Calculated properties

Crystal & Symmetry & Functional & Energy above the ground-state hull [meV per atom] & Atomisation energy per atom [eV/atom] & Total density of states (TDOS) at EF [per eV per atom] & Unenhanced Sommerfeld coefficient γ [mJ/(mol K²)] & Mass per unit volume [g/cc] \\
\hline
Ni₄GaGe & Pmc2₁, #26 & r2SCAN meta-GGA & 0.0 & 4.53 & 0.36 & 5.16 & 9.12 \\